DFT results

Ag5Mg3F12 in P-62m was studied in DFT (r2SCAN), where its rms displacement along one axis at 0 K (Ag) equals 0.050 Å, its rms displacement along one axis at 0 K (Mg) equals 0.053 Å and its rms displacement along one axis at 0 K (F) equals 0.066 Å.
tetragonal Zr₂FePdBi₂ in I-42d was studied in DFT (r2SCAN), where its rms displacement along one axis at 0 K (Zr) equals 0.036 Å, its rms displacement along one axis at 0 K (Fe) equals 0.040 Å, its rms displacement along one axis at 0 K (Pd) equals 0.035 Å and its rms displacement along one axis at 0 K (Bi) equals 0.030 Å.
Within DFT (r2SCAN), tetragonal SmBi₂O₄Cl in P4/mmm is found to have a rms displacement along one axis at 0 K (Sm) of 0.032 Å, a rms displacement along one axis at 0 K (Bi) of 0.030 Å, a rms displacement along one axis at 0 K (O) of 0.056 Å and a rms displacement along one axis at 0 K (Cl) of 0.067 Å.
rocksalt LaP in Fm-3m was studied in r²SCAN+rVV10, where its rms displacement along one axis at 0 K (La) equals 0.035 Å and its rms displacement along one axis at 0 K (P) equals 0.052 Å.
Within r²SCAN+rVV10, trigonal CdZnTe₂ in P3m1 is found to have a rms displacement along one axis at 0 K (Cd) of 0.048 Å, a rms displacement along one axis at 0 K (Zn) of 0.052 Å and a rms displacement along one axis at 0 K (Te) of 0.041 Å.
YAgOTe in P4/nmm was studied in DFT (r2SCAN), where its rms displacement along one axis at 0 K (Ag) equals 0.048 Å, its rms displacement along one axis at 0 K (Y) equals 0.038 Å, its rms displacement along one axis at 0 K (O) equals 0.055 Å and its rms displacement along one axis at 0 K (Te) equals 0.040 Å.
Within DFT (r2SCAN), ZrF4 in P42/m is found to have a rms displacement along one axis at 0 K (Zr) of 0.032 Å and a rms displacement along one axis at 0 K (F) of 0.060 Å.
Within DFT (r2SCAN), carlfriesite (CaTe₃O₈) is found to have a rms displacement along one axis at 0 K (Ca) of 0.048 Å, a rms displacement along one axis at 0 K (Te) of 0.032 Å and a rms displacement along one axis at 0 K (O) of 0.057 Å.
Within DFT (r2SCAN), monoclinic LiMgAl₃H₁₂ in P2₁/c is found to have a rms displacement along one axis at 0 K (Li) of 0.105 Å, a rms displacement along one axis at 0 K (Mg) of 0.067 Å, a rms displacement along one axis at 0 K (Al) of 0.069 Å and a rms displacement along one axis at 0 K (H) of 0.164 Å.
Within r²SCAN+U, monoclinic NaCaMn₂(HPO₄)₂(PO₄) in C2/c is found to have a rms displacement along one axis at 0 K (Na) of 0.074 Å, a rms displacement along one axis at 0 K (Ca) of 0.050 Å, a rms displacement along one axis at 0 K (Mn) of 0.044 Å, a rms displacement along one axis at 0 K (H) of 0.123 Å, a rms displacement along one axis at 0 K (P) of 0.041 Å and a rms displacement along one axis at 0 K (O) of 0.060 Å.
Within r²SCAN+rVV10, monoclinic Sn₅Se₆ in C2/m is found to have a rms displacement along one axis at 0 K (Sn) of 0.045 Å and a rms displacement along one axis at 0 K (Se) of 0.049 Å.
Within r²SCAN+rVV10, rhombohedral Bi₂MgTe₄ in R-3m is found to have a rms displacement along one axis at 0 K (Bi) of 0.038 Å, a rms displacement along one axis at 0 K (Mg) of 0.067 Å and a rms displacement along one axis at 0 K (Te) of 0.041 Å.
Within DFT (r2SCAN), orthorhombic W₃Mo in Immm is found to have a rms displacement along one axis at 0 K (W) of 0.025 Å and a rms displacement along one axis at 0 K (Mo) of 0.029 Å.
Within DFT (r2SCAN), triclinic Ba₃Bi₂RuO₉ in P-1 is found to have a rms displacement along one axis at 0 K (Ba) of 0.040 Å, a rms displacement along one axis at 0 K (Bi) of 0.030 Å, a rms displacement along one axis at 0 K (Ru) of 0.031 Å and a rms displacement along one axis at 0 K (O) of 0.069 Å.
rhombohedral Mg₃InGaO₆ in R3m was studied in DFT (r2SCAN), where its rms displacement along one axis at 0 K (Mg) equals 0.049 Å, its rms displacement along one axis at 0 K (In) equals 0.033 Å, its rms displacement along one axis at 0 K (Ga) equals 0.035 Å and its rms displacement along one axis at 0 K (O) equals 0.053 Å.
rhombohedral BaCu₂Ga in R-3m was studied in DFT (r2SCAN), where its rms displacement along one axis at 0 K (Ba) equals 0.045 Å, its rms displacement along one axis at 0 K (Cu) equals 0.048 Å and its rms displacement along one axis at 0 K (Ga) equals 0.049 Å.
Within DFT (r2SCAN), rhombohedral AgHf₂(PO₄)₃ in R-3c is found to have a rms displacement along one axis at 0 K (Ag) of 0.075 Å, a rms displacement along one axis at 0 K (Hf) of 0.029 Å, a rms displacement along one axis at 0 K (P) of 0.039 Å and a rms displacement along one axis at 0 K (O) of 0.063 Å.
Within r²SCAN+U, double perovskite CaMnTi₂O₆ in P4₂mc is found to have a rms displacement along one axis at 0 K (Ca) of 0.049 Å, a rms displacement along one axis at 0 K (Mn) of 0.046 Å, a rms displacement along one axis at 0 K (Ti) of 0.039 Å and a rms displacement along one axis at 0 K (O) of 0.055 Å.
Within r²SCAN+U, Sr4Fe4O11 in Cmmm is found to have a rms displacement along one axis at 0 K (Sr) of 0.040 Å, a rms displacement along one axis at 0 K (Fe) of 0.036 Å and a rms displacement along one axis at 0 K (O) of 0.059 Å.
Within r²SCAN+U, triclinic Ti₄O₇ in P1 is found to have a rms displacement along one axis at 0 K (Ti) of 0.040 Å and a rms displacement along one axis at 0 K (O) of 0.054 Å.
Within r²SCAN+rVV10, tetragonal ZrSiTe in P4/nmm is found to have a rms displacement along one axis at 0 K (Zr) of 0.034 Å, a rms displacement along one axis at 0 K (Si) of 0.049 Å and a rms displacement along one axis at 0 K (Te) of 0.035 Å.
Within r²SCAN+rVV10, monoclinic GeSiS₃ in P2₁/c is found to have a rms displacement along one axis at 0 K (Ge) of 0.052 Å, a rms displacement along one axis at 0 K (Si) of 0.050 Å and a rms displacement along one axis at 0 K (S) of 0.056 Å.
Within DFT (r2SCAN), FeRuTe4 in P2/m is found to have a rms displacement along one axis at 0 K (Fe) of 0.038 Å, a rms displacement along one axis at 0 K (Ru) of 0.031 Å and a rms displacement along one axis at 0 K (Te) of 0.032 Å.
Within DFT (r2SCAN), trigonal MgZn₂As₂ in P-3m1 is found to have a rms displacement along one axis at 0 K (Mg) of 0.069 Å, a rms displacement along one axis at 0 K (Zn) of 0.050 Å and a rms displacement along one axis at 0 K (As) of 0.043 Å.